r²SCAN predicts that IrPdGe2 (Pmc21, no. 26) has a ρ × λ (worst axis) of 52.9 ×10⁻¹⁶ Ω m².
r²SCAN+rVV10 predicts that RuAl(110) on top of As2Te3(001) (remark: this method failed a lab check: work of separation) has a W_sep of 2.10 J/m2.
r²SCAN predicts that CdZn2S3 (33-1) (Cc, no. 9) has a surface energy per unit area of 0.51 J/m2.
r²SCAN predicts that Tl2ZnNp3O12 (C2/m, no. 12) has a net magnetization of 0.037 T and a spin polarization ratio at the Fermi level of 100 %.
r²SCAN+rVV10 with HSE06 band edges gives P3m1 CuScS2(11-20) on Fm-3m PbS(110) a hole barrier from CuScS2 into PbS of -0.106 eV and an electron barrier from PbS into CuScS2 of 1.30 eV.
r²SCAN predicts that CrMn3Co4 (I4/mmm) has a N(EF) of 0.49 per eV per atom.
r²SCAN+rVV10 predicts that SnSO4 (001) (Pnma, no. 62) (2 O termination above Sn and S, from the bulk band edges) has a surface ionization potential (IP) of 7.02 eV.
MS1 predicts that TiRhAl4 (Cmmm, no. 65) has a DOS within ~0.2 eV of EF of 0.629 states/eV per atom.
r²SCAN shifted to the HSE06 gap predicts that Li8OBr3Cl3 (R-3m, no. 166) has a direct absorption edge (α = 1 μm⁻¹) of 5.84 eV, a calculated absorption onset relative to the band gap of 0.29 eV, a direct absorption edge (α = 10 μm⁻¹) of 7.38 eV, an α at 589 nm (direct transitions only) of 0.00 per μm and a limiting efficiency of a 0.5-micrometre-thick solar cell based on the direct absorption spectrum of 0.0 %.
r²SCAN predicts that LaTaN2 (Pnma, no. 62) has a free-carrier plasma energy without interband screening of 3.09 eV, a minimum unscreened ħω_p over polarizations of 2.54 eV, a lowest plasmon energy of 2.85 eV, a transparency window width above the plasmon energy of 0.00 eV, a solar energy absorption of an opaque layer of 51 % and a VLT (10 nm film) of 42 %.
HSE06 predicts that YAu2Mg2 (I4/mmm) has a frequency of the lowest Γ-point optical mode (negative values denote imaginary frequencies) of 67.25 cm-1.
PBEsol predicts that ZrSi2C3 (Imm2) has a formation energy from the elements of -0.05 eV per atom.
r²SCAN+rVV10 gives Tl2In3I5 (C2/m, no. 12) a per-atom electron population of the occupied Tl(6s) states of 2.0, a barycentre of the filled part of the Tl 6s band referenced to the valence band edge Ev of -4.95 eV, a per-atom electron population of the occupied Tl(6p) states of 1.0, a per-atom electron population of the occupied In(5s) states of 1.9, a barycentre of the filled part of the In 5s band referenced to the valence band edge Ev of -3.23 eV and a per-atom electron population of the occupied In(5p) states of 1.0.
HSE06 gives TbCuS2 (010) (P21/c, no. 14) (Tb termination above S, from the bulk band edges) (remark: 4f levels left out) a surface ionization potential (IP) of 4.06 eV.
HSE06 gives K4Ga3AlO8 (Pca21, no. 29) a calculated Eg^dir of 5.22 eV.
r²SCAN gives PbAm2Si2S8 (Cc, no. 9) an E_hull of 0.0 meV atom⁻¹, an atomisation energy per atom of 4.35 eV per atom, a density of 5.39 g/cc and a formation enthalpy with spin-orbit coupling of -1.241 eV per atom.